1. In2S (space group P21/m): r2SCAN unit-cell volume (Z = 2) 148.4 Å³